orthorhombic La2NiGe (Pnma); DFT (r2SCAN); unit cell volume: 405.3 Å³; number of formula units Z: 4
trigonal AgZnAl (P3m1); DFT (r2SCAN); unit cell volume (Z = 1): 47.46 Å³